Calculated properties

TPSS predicts that CoFe$_2$Pt in #65 (remark: another spin order may be lower) has a net magnetisation per formula unit of 7.38 μ_B. r2SCAN meta-GGA gives Ac$_3$Bi$_4$Cu$_3$ in #220 a magnetic moment per formula unit of 0.00 μB. r2SCAN meta-GGA predicts that Na2HgGeS4 in Pmn21 has a magnetic moment per formula unit of 0.00 μB. r2SCAN meta-GGA gives Ni13Ir8Al2B6 in Fm-3m (remark: the magnetic order is undecided) a magnetic moment of 0.00 μB/formula unit. r2SCAN+rVV10 gives Np$_3$S$_8$Tl$_3$Zr in #166 a M$_{tot}$ of 12.0 μB per formula unit. GGA-PBE gives HfIrLa in #129 a magnetic moment of 0.00 μB per formula unit. r2SCAN+rVV10 predicts that K$_3$NbO$_8$ in #121 has a total magnetic moment of 0.00 μB per formula unit. r2SCAN+U gives AlFeNa$_2$O$_{12}$Si$_4$ in #5 a net magnetisation per formula unit of 0.00 μ_B. r2SCAN meta-GGA gives Rh$_2$Ti in #62 a net magnetic moment of 0.00 μB per formula unit. r2SCAN+SOC predicts that ErMg$_4$Sr in #119 (remark: another spin order may be lower) has a magnetic moment of 2.71 μB per formula unit. r2SCAN meta-GGA gives HgLi$_2$Na$_5$ in #123 a magnetic moment of 0.00 μB per formula unit. r2SCAN meta-GGA predicts that Mn4NiRh2Pd in I4/mmm has a total spin moment per formula unit of 18.2 μB. DFT-LDA predicts that Sc2MnRu2Sn in P-3m1 (remark: another spin order may be lower) has a net moment per formula unit of 2.71 μB. r2SCAN+U predicts that Ni$_6$O$_{24}$P$_7$ in #11 (remark: the magnetic order is undecided) has a M$_{tot}$ of 11.95 μB per formula unit. r2SCAN meta-GGA predicts that Co$_3$RuTa$_2$ in #194 has a total spin moment of 0.00 μB/formula unit. r2SCAN+rVV10 predicts that FInO in #166 has a total magnetic moment of 0.00 μB/formula unit.